First-principles data

DFT-r2SCAN predicts that B3 In1 N3 P1 (Amm2, No. 38) has a volume of the conventional unit cell (16 atoms) of 231.9 Å³.
DFT-PBEsol gives wurtzite AlP (P63mc, No. 186) a cell volume V of 82.13 Å³ and a number of formula units Z of 2.
DFT (LDA) gives Ca3Zn (Pm-3m) a volume of the conventional unit cell of 121.2 Å³, a number of formula units Z of 1 and a volume per atom of 30.31 Å³.
r²SCAN+rVV10 predicts that Rb2 Se3 Ti1 (P-1, No. 2) has a conventional cell volume of 409.9 Å³ and a number of atoms in the cell of 12.
SCAN+rVV10 predicts that Br6 Ca1 Ni1 (R-3, No. 148) has a volume of the unit cell (hexagonal axes) of 645.3 Å³, a number of atoms in the cell of 24 and a volume per atom of 26.89 Å³.
DFT-r2SCAN gives Mo1 Ti7 (P4/mmm, No. 123) a volume of the conventional unit cell (8 atoms) of 134.6 Å³.
DFT-HSE06 predicts that Cd15 Ga16 Ge1 N16 O16 (P1, No. 1) has a unit cell volume (Z = 1) of 857.6 Å³.
DFT (LDA) gives Cr1 Ta1 Te4 (P2/m, No. 10) a unit cell volume (6 atoms) of 147.8 Å³.
DFT (LDA) gives YRh3Al2 (P6/mmm) a volume of the unit cell (Z = 1) of 96.82 Å³.
r²SCAN+rVV10 gives N3 Sr3 V1 (Cmcm, No. 63) a cell volume V of 516.9 Å³ and a number of formula units Z of 4.
SCAN gives Bi2 C1 N2 O2 (P63/mmc, No. 194) a cell volume (Z = 2) of 218.5 Å³ and a volume per atom of 15.60 Å³.
MACE-MPA-0 (machine-learned potential) gives Nb1 Ni5 (Cmmm, No. 65) a unit cell volume (12 atoms) of 143.8 Å³.
DFT-r2SCAN predicts that As4 Cu2 Hf1 Pd2 Zr2 (Pm, No. 6) has a conventional cell volume of 194.0 Å³ and a number of formula units Z of 1.
DFT-r2SCAN gives LaW2N3 (P2/m) a cell volume (18 atoms) of 250.2 Å³.
SevenNet-0 (machine-learned potential) predicts that Hf1 Nb1 O8 Ti2 (Pmmm, No. 47) has a cell volume of 139.3 Å³ and a number of formula units Z of 1.
PET-OMat-S (machine-learned potential) predicts that CsVSSe2 (P-1) has a unit cell volume (Z = 2) of 313.0 Å³.